Calculated properties

- MgP2 (space group Pna21): r2SCAN electron effective mass 0.63 m_e
- CdHg3Zn2Se6 (space group P1): r2SCAN (remark: doubtful: the gap is so narrow that the bands may be inverted) electron effective mass 0.03 m_e
- TcTlHBr6 (space group P1, triclinic): r2SCAN+rVV10 electron effective mass 7.40 m_e
- WFeNdNaO6 (space group P2_1, monoclinic): r2SCAN+U electron effective mass 12.00 m_e
- Al3InP4 (space group P-43m, cubic): r2SCAN electron effective mass 0.47 m_e
- In2SeS5 (space group P1): optB86b-vdW electron effective mass 0.41 m_e
- Zn2CdMg2S5 (space group I-4m2, tetragonal): PBEsol electron effective mass 0.20 m_e
- CrTlS2 (space group R3m, rhombohedral): r2SCAN electron effective mass 0.50 m_e
- C7H6FN3O4S2 (space group P1, triclinic), biaxial ε∥ = +1.2%, (001) plane: r2SCAN+D3(BJ) (remark: doubtful) electron effective mass 6.16 m_e
- CaAtBr (space group C2/m): r2SCAN+rVV10 electron effective mass 0.94 m_e
- HfLu2O5 (space group C2/c, monoclinic): r2SCAN+rVV10 (remark: doubtful) electron effective mass 0.47 m_e
- FeRb2F4 (space group I4/mmm, tetragonal): r2SCAN+U electron effective mass 0.51 m_e
- Sc2Ga4AlInO12 (space group C2), +1% uniaxial strain along [100]: PBEsol electron effective mass 0.34 m_e
- Mg2LaTaO6 (space group R-3): N12 (remark: doubtful) electron effective mass 3.02 m_e
- Cs2SrSe2O6 (space group R-3m, rhombohedral): r2SCAN electron effective mass 2.00 m_e
- MoCa2NaF8 (space group Cmmm, orthorhombic): r2SCAN+U electron effective mass 0.68 m_e
- EuHBr (space group P4/nmm): r2SCAN electron effective mass 0.61 m_e
- Ga7As3Sb4 (space group R3m, rhombohedral): MGGAC electron effective mass 0.14 m_e
- beta-Sn2P2O7 (space group P-1, triclinic): r2SCAN electron effective mass 1.10 m_e
- CrAg2GdO4 (space group P-3m1, trigonal): r2SCAN+U electron effective mass 1.00 m_e
- Mg2SnS2Te (space group P3m1): TASK electron effective mass 0.47 m_e
- C7H7BrO2 (space group P2_1, monoclinic): r2SCAN+rVV10 electron effective mass 5.20 m_e
- YAgF4 (space group P4/mmm, tetragonal): vdW-DF-C09 electron effective mass 0.54 m_e
- RhAuO2 (space group R-3m, rhombohedral): r2SCAN electron effective mass 0.54 m_e
- Al2CaAs2 (space group R-3m, rhombohedral): r2SCAN electron effective mass 0.34 m_e
- CrIn3Tl3Br8 (space group C2/m, monoclinic): r2SCAN+U+rVV10 electron effective mass 32.00 m_e
- Al2LuYO6 (space group P4/mmm, tetragonal): OFR2 electron effective mass 0.46 m_e
- AlIrHfMg (space group F-43m, cubic): rSCAN electron effective mass 1.24 m_e
- Tl2H2Te (space group R-3m, rhombohedral): r2SCAN+rVV10 electron effective mass 0.26 m_e
- Mo2OsTe4 (space group P-1): PBEsol+U electron effective mass 0.75 m_e
- InScZnTe3 (space group Cmcm, orthorhombic): r2SCAN+rVV10 electron effective mass 0.60 m_e
- C50H48N6Se2 (space group P-1): HSE06+D3(BJ) (remark: doubtful) electron effective mass 2.25 m_e